Calculations on hexagonal TiScB$_4$ [#191] ((1,1) superlattice) with HSE06 hybrid DFT yield an electronic DOS in a window of about ±0.4 eV centered on the Fermi energy of 0.200 states/eV per atom.

With DFT (PBEsol), we obtain for tetragonal AlMn$_2$Ge [#107] (+1% uniaxial deformation along [110]) a lowest zone-centre optic mode frequency (negative when imaginary) of 110.5 cm^-1.

Calculations on rhombohedral CsIClF [#160] with r2SCAN+rVV10 shifted to the HSE06 gap yield a long-wavelength limit of the optical refractive index n$_∞$ of 1.80, a high-frequency relative permittivity of 3.25, a n at 589 nm of 1.85, a double refraction at long wavelengths of 0.408, an optical anisotropy Δn (589 nm) of 0.457 and an Abbe number V$_d$ of 27.

With r2SCAN+rVV10, we obtain for La3NTeSe [P21/m] an interband contribution to ε$_2$ at 0.5 eV of 39, an interband contribution to ε$_2$ at 0.75 eV of 25, an interband contribution to ε$_2$ at 1 eV of 11, an interband contribution to ε$_2$ at 1.25 eV of 7.5, an interband contribution to ε$_2$ at 1.5 eV of 5.1 and an interband contribution to ε$_2$ at 2 eV of 2.6.